[r2SCAN meta-GGA] ZnPd₆Nb in P4/mmm: intraband plasma frequency = 3.28 eV, root-mean-square Fermi velocity = 4.00 ×10⁵ m/s, figure of merit ρ_0λ = 21.1 ×10⁻¹⁶ Ω m², smallest principal plasma frequency = 2.38 eV, ω_p,max = 3.64 eV, figure of merit ρλ along the optimal transport axis = 18.4 ×10⁻¹⁶ Ω m²
[r2SCAN meta-GGA] Ga₄ZnIr in I4/mcm: intraband plasma frequency = 4.71 eV, root-mean-square Fermi velocity = 6.03 ×10⁵ m/s, figure of merit ρ_0λ = 14.1 ×10⁻¹⁶ Ω m², smallest principal plasma frequency = 4.67 eV, ω_p,max = 4.80 eV, figure of merit ρλ along the optimal transport axis = 13.1 ×10⁻¹⁶ Ω m²
[r2SCAN+rVV10] Ba₄TeSeI₂ in P2/m: intraband plasma frequency = 3.11 eV, root-mean-square Fermi velocity = 5.86 ×10⁵ m/s, figure of merit ρ_0λ = 31.4 ×10⁻¹⁶ Ω m², smallest principal plasma frequency = 3.04 eV, ω_p,max = 3.22 eV, figure of merit ρλ along the optimal transport axis = 28.8 ×10⁻¹⁶ Ω m²
[r2SCAN meta-GGA] AlPtBa in Pnma: intraband plasma frequency = 2.90 eV, root-mean-square Fermi velocity = 3.81 ×10⁵ m/s, figure of merit ρ_0λ = 24.0 ×10⁻¹⁶ Ω m², smallest principal plasma frequency = 2.39 eV, ω_p,max = 3.53 eV, figure of merit ρλ along the optimal transport axis = 17.7 ×10⁻¹⁶ Ω m²
[r2SCAN meta-GGA] Zn₃Cu₄Mg in P4/mmm: intraband plasma frequency = 8.79 eV, root-mean-square Fermi velocity = 12.5 ×10⁵ m/s, figure of merit ρ_0λ = 8.14 ×10⁻¹⁶ Ω m², smallest principal plasma frequency = 8.56 eV, ω_p,max = 8.90 eV, figure of merit ρλ along the optimal transport axis = 7.93 ×10⁻¹⁶ Ω m²
[r2SCAN meta-GGA] Au₂Ag₂Pd in P1̄: intraband plasma frequency = 6.16 eV, root-mean-square Fermi velocity = 9.54 ×10⁵ m/s, figure of merit ρ_0λ = 12.9 ×10⁻¹⁶ Ω m², smallest principal plasma frequency = 5.65 eV, ω_p,max = 6.41 eV, figure of merit ρλ along the optimal transport axis = 12.1 ×10⁻¹⁶ Ω m²
[r2SCAN meta-GGA] Ga₆Co₆Mg in Immm: intraband plasma frequency = 4.28 eV, root-mean-square Fermi velocity = 4.64 ×10⁵ m/s, figure of merit ρ_0λ = 14.4 ×10⁻¹⁶ Ω m², smallest principal plasma frequency = 3.53 eV, ω_p,max = 5.21 eV, figure of merit ρλ along the optimal transport axis = 9.68 ×10⁻¹⁶ Ω m²
[r2SCAN meta-GGA] Sc4V2Ge3C3 in C2/c: intraband plasma frequency = 2.41 eV, root-mean-square Fermi velocity = 2.68 ×10⁵ m/s, figure of merit ρ_0λ = 24.1 ×10⁻¹⁶ Ω m², smallest principal plasma frequency = 1.50 eV, ω_p,max = 2.93 eV, figure of merit ρλ along the optimal transport axis = 16.7 ×10⁻¹⁶ Ω m²
[r2SCAN meta-GGA] Ba2Ir2Al3 in C2/m: intraband plasma frequency = 2.95 eV, root-mean-square Fermi velocity = 4.18 ×10⁵ m/s, figure of merit ρ_0λ = 25.6 ×10⁻¹⁶ Ω m², smallest principal plasma frequency = 2.40 eV, ω_p,max = 3.68 eV, figure of merit ρλ along the optimal transport axis = 18.0 ×10⁻¹⁶ Ω m²
[r2SCAN+rVV10] CrTi2S6 in C2/m: intraband plasma frequency = 2.19 eV, root-mean-square Fermi velocity = 3.60 ×10⁵ m/s, figure of merit ρ_0λ = 40.4 ×10⁻¹⁶ Ω m², smallest principal plasma frequency = 1.35 eV, ω_p,max = 2.96 eV, figure of merit ρλ along the optimal transport axis = 22.8 ×10⁻¹⁶ Ω m²
[r2SCAN meta-GGA] AuPt₂PdMg₄ in R3̄m: intraband plasma frequency = 7.23 eV, root-mean-square Fermi velocity = 10.1 ×10⁵ m/s, figure of merit ρ_0λ = 9.78 ×10⁻¹⁶ Ω m², smallest principal plasma frequency = 7.10 eV, ω_p,max = 7.30 eV, figure of merit ρλ along the optimal transport axis = 9.61 ×10⁻¹⁶ Ω m²
[r2SCAN meta-GGA] Pt₁₂MgY₃ in P4/mmm: intraband plasma frequency = 4.17 eV, root-mean-square Fermi velocity = 3.76 ×10⁵ m/s, figure of merit ρ_0λ = 11.9 ×10⁻¹⁶ Ω m², smallest principal plasma frequency = 3.15 eV, ω_p,max = 4.59 eV, figure of merit ρλ along the optimal transport axis = 10.1 ×10⁻¹⁶ Ω m²
[r2SCAN meta-GGA] Ni₃MgP₂ in C2/m: intraband plasma frequency = 2.63 eV, root-mean-square Fermi velocity = 2.80 ×10⁵ m/s, figure of merit ρ_0λ = 21.9 ×10⁻¹⁶ Ω m², smallest principal plasma frequency = 2.25 eV, ω_p,max = 3.15 eV, figure of merit ρλ along the optimal transport axis = 15.9 ×10⁻¹⁶ Ω m²
[r2SCAN meta-GGA] Sc6GaP2S3 in C2/m: intraband plasma frequency = 3.29 eV, root-mean-square Fermi velocity = 5.28 ×10⁵ m/s, figure of merit ρ_0λ = 24.9 ×10⁻¹⁶ Ω m², smallest principal plasma frequency = 3.04 eV, ω_p,max = 3.47 eV, figure of merit ρλ along the optimal transport axis = 22.2 ×10⁻¹⁶ Ω m²
[r2SCAN+rVV10] La₄GeSeS₂ in P2/m: intraband plasma frequency = 3.64 eV, root-mean-square Fermi velocity = 5.98 ×10⁵ m/s, figure of merit ρ_0λ = 23.0 ×10⁻¹⁶ Ω m², smallest principal plasma frequency = 3.47 eV, ω_p,max = 3.85 eV, figure of merit ρλ along the optimal transport axis = 20.8 ×10⁻¹⁶ Ω m²
[r2SCAN meta-GGA] AlTi₃ in Pmmn: intraband plasma frequency = 2.25 eV, root-mean-square Fermi velocity = 2.02 ×10⁵ m/s, figure of merit ρ_0λ = 21.1 ×10⁻¹⁶ Ω m², smallest principal plasma frequency = 1.79 eV, ω_p,max = 2.80 eV, figure of merit ρλ along the optimal transport axis = 14.7 ×10⁻¹⁶ Ω m²